Crystal; Symmetry; System; Method; Result
tetragonal AgZn2GaO4; I-42m; 300 K; r2SCAN; "cubic forces at classical thermal displacements percent of harmonic 21; four phonon percent of heat carrying phonons scattering 23; tunnelling percent of conductivity 6"
tetragonal ordered Sr0.5Ca0.5O; P4/mmm; -; r2SCAN; "shear modulus 68 GPa; Young's modulus 168 GPa"
tetragonal La3AuCu2; P4/mmm; -; HSE06; volume 25.8 Å³/atom
monoclinic GaAl2SnSe6; C2/c; -; r2SCAN+rVV10 shifted to the HSE06 gap; "refractive index at 589 nm (at 12° from a) 2.45; refractive index at 589 nm (nearly perpendicular to the ac plane) 2.63; refractive index at 589 nm (at 33° from c) 2.99"